First-principles data

When Ti4Ta2Nb2Mo in #2 is calculated with DFT (r2SCAN), the abs. cross section per particle volume (small sphere in water, 400–700 nm) is 14 μm²/μm³ and the abs. cross section per particle volume (small sphere in water, 700–1350 nm) is 4.1 μm²/μm³. When Sr2Pt4AlGe3 in P-4m2 is calculated with DFT (r2SCAN), the abs. cross section per particle volume (small sphere in water, 400–700 nm) is 29 μm²/μm³ and the abs. cross section per particle volume (small sphere in water, 700–1350 nm) is 6.0 μm²/μm³. We ran DFT (r2SCAN) on BaRuIrB2 in #119 and found that its abs. cross section per particle volume (small sphere in water, 400–700 nm) is 13 μm²/μm³ and its abs. cross section per particle volume (small sphere in water, 700–1350 nm) is 8.0 μm²/μm³. We ran DFT (r2SCAN) on CuScTiS4 in #74 and found that its abs. cross section per particle volume (small sphere in water, 400–700 nm) is 16 μm²/μm³ and its abs. cross section per particle volume (small sphere in water, 700–1350 nm) is 3.8 μm²/μm³. We ran DFT (r2SCAN) on KCo2S2 in #139 and found that its abs. cross section per particle volume (small sphere in water, 400–700 nm) is 17 μm²/μm³ and its abs. cross section per particle volume (small sphere in water, 700–1350 nm) is 6.1 μm²/μm³. When Sr3Pt8In in #160 is calculated with DFT (r2SCAN), the abs. cross section per particle volume (small sphere in water, 400–700 nm) is 16 μm²/μm³ and the abs. cross section per particle volume (small sphere in water, 700–1350 nm) is 4.7 μm²/μm³. When Mg2Ir2Ge in #15 is calculated with DFT (r2SCAN), the abs. cross section per particle volume (small sphere in water, 400–700 nm) is 14 μm²/μm³ and the abs. cross section per particle volume (small sphere in water, 700–1350 nm) is 6.0 μm²/μm³. We ran DFT (r2SCAN) on Ca12Ag6Sn in #204 and found that its abs. cross section per particle volume (small sphere in water, 400–700 nm) is 37 μm²/μm³ and its abs. cross section per particle volume (small sphere in water, 700–1350 nm) is 7.3 μm²/μm³. When Y6Ru5Pt in Immm is calculated with DFT (r2SCAN), the abs. cross section per particle volume (small sphere in water, 400–700 nm) is 21 μm²/μm³ and the abs. cross section per particle volume (small sphere in water, 700–1350 nm) is 7.1 μm²/μm³. When B11 TiCu is calculated with DFT (r2SCAN), the abs. cross section per particle volume (small sphere in water, 400–700 nm) is 14 μm²/μm³ and the abs. cross section per particle volume (small sphere in water, 700–1350 nm) is 3.5 μm²/μm³. When Mn2RhGe in #216 is calculated with DFT (r2SCAN), the abs. cross section per particle volume (small sphere in water, 400–700 nm) is 13 μm²/μm³ and the abs. cross section per particle volume (small sphere in water, 700–1350 nm) is 6.8 μm²/μm³. When LaPtIn in #62 is calculated with DFT (r2SCAN), the abs. cross section per particle volume (small sphere in water, 400–700 nm) is 18 μm²/μm³ and the abs. cross section per particle volume (small sphere in water, 700–1350 nm) is 5.1 μm²/μm³.